ScAg5 (space group C2/m) was studied in HSEsol, where its volume of the unit cell (12 atoms) equals 209.4 Å³.

Within r2SCAN+rVV10, Hf2RuOs (space group Fm-3m) is found to have a cell volume (Z = 4) of 269.0 Å³.

Rb2CuBiCl6 (space group P-3m1) was studied in PET-OMat-S (machine-learned potential), where its unit cell volume (Z = 1) equals 305.0 Å³.

Ta11Cr (space group Cmmm) was studied in PBEsol, where its cell volume V equals 412.2 Å³ and its number of formula units Z equals 2.